Simulation summary

As2BaFe2 [#139], double counting: fixed, bands: r2scan, kelvin: 600 by r²SCAN+DMFT at 600 K with a fixed double counting → magnetic ions' share of the states at the poorer edge of the gap by DMFT, taken as 0 if there is no gap or a wide band sets it 0.00 %
CoRu3 [#164], double counting: fixed, bands: pbesol, kelvin: 600 by PBEsol+DMFT at 600 K with a fixed double counting → magnetic ions' share of the states at the poorer edge of the gap by DMFT, taken as 0 if there is no gap or a wide band sets it 0.00 %
CoGa6Mn [#65], double counting: fixed, kelvin: 600 by PBEsol+DMFT at 600 K with a fixed double counting → magnetic ions' share of the states at the poorer edge of the gap by DMFT, taken as 0 if there is no gap or a wide band sets it 0.00 %
tetragonal LiMnO2 [I41/amd] by PBEsol+DMFT at 600 K → magnetic ions' share of the states at the poorer edge of the gap by DMFT, taken as 0 if there is no gap or a wide band sets it 63 %